## B20 osmium monosilicide
PBEsol results
cell volume (8 atoms): 106.6 Å³

## Cd12Ge17B8O58 (space group P-4)
HSE06 results
cell volume: 1058 Å³
number of atoms in the cell: 95

## Mg2Cu (space group Fddd)
LAK results
cell volume: 868.3 Å³
number of atoms in the cell: 48
volume per atom: 18.09 Å³

## Na2MgBeH6 (space group P-1)
r²SCAN results
cell volume: 230.6 Å³
number of atoms in the cell: 20

## Na2MnO3 (space group Fddd)
r2SCAN+U results
cell volume: 976.3 Å³
number of formula units Z: 16

## Y2Pt3PdCd2 (space group P3m1)
N12 results
cell volume: 158.2 Å³
number of formula units Z: 1

## Sr2SnPbO6 (space group C2/m)
r²SCAN results
cell volume: 282.2 Å³
number of atoms in the cell: 20

## Lu2CoAl8 (space group P4/mmm)
PBEsol results
cell volume (11 atoms): 187.3 Å³